Calculated properties

According to r²SCAN, a dilute La solute on Sc's site in Sc3S4 (C2/m) (remark: with a chemical potential of -2.62 eV for the replaced atom) has an enthalpy of solution from the pure element of -2.38 eV. At the r²SCAN level, a single silicon impurity atom in Mn3B4 (Immm) (remark: it replaces Mn; with a chemical potential of -0.86 eV for the replaced atom) shows an enthalpy of solution from the pure element of 1.75 eV. According to r²SCAN, a single gallium impurity atom in SnGe3 (P-4m2) (remark: it replaces Ge; with a chemical potential of 0.0 eV for the replaced atom) has an enthalpy of solution from the pure element of -0.15 eV. At the r²SCAN level, a dilute O solute on N's site in ZrTi7N8 (Fm-3m) (remark: with a chemical potential of -2.92 eV for the replaced atom) shows an enthalpy of solution from the pure element of -4.68 eV. According to r²SCAN, a dilute Al solute in L10 MnIr (P4/mmm) (remark: it replaces Mn; with a chemical potential of -0.91 eV for the replaced atom) has an enthalpy of solution from the pure element of -1.50 eV. At the r²SCAN level, a dilute S solute in WC-type MoN (P-6m2) (remark: it replaces N; with a chemical potential of -1.09 eV for the replaced atom) shows an enthalpy of solution from the pure element of 0.51 eV. At the r²SCAN level, a single hafnium impurity atom in fcc Rh (remark: it replaces Rh) shows an enthalpy of solution from the pure element of -2.60 eV, a solution energy E_sol at solute saturation of 0.52 eV, a volume change of 5.6 Å³ per solute atom and a vacancy–solute binding energy at the most strongly binding neighbor site of -0.01 eV. At the r²SCAN level, a dilute nitrogen atom occupying an oxygen lattice site (N(O)) in Ru3IrO8 (Immm) (remark: with a chemical potential of -1.46 eV for the replaced atom) shows an enthalpy of solution from the pure element of 0.97 eV. According to r²SCAN, a single copper impurity atom in tau-MnAl (remark: it replaces Mn; with a chemical potential of -0.49 eV for the replaced atom) has an enthalpy of solution from the pure element of -0.13 eV. At the r²SCAN level, a dilute Cu solute in Sc5S6 (C2/m) (remark: it replaces Sc; with a chemical potential of -2.12 eV for the replaced atom) shows an enthalpy of solution from the pure element of 1.15 eV. At the r²SCAN level, a single silicon impurity atom in D024 ZrPd3 (P6_3/mmc) (remark: it replaces Zr; with a chemical potential of -2.91 eV for the replaced atom) shows an enthalpy of solution from the pure element of -0.83 eV. At the r²SCAN level, a single silicon impurity atom in Y5Ru2 (C2/c) (remark: it replaces Ru; with a chemical potential of -0.91 eV for the replaced atom) shows an enthalpy of solution from the pure element of -1.46 eV.